Calculated properties

According to r²SCAN+U, Sr3YCoO6 (R-3c) (at a temperature of 600 K) has a median MFP of heat-carrying phonons of 15 nm, a median group speed of heat-conducting phonon modes of 3.3 km/s and a median τph (heat carriers) of 3.5 ps.
According to DFT (r2SCAN), amorphous Fe67Zr20Co13 (remark: a learned potential made the glass) has a density of 7.55 g cm⁻³.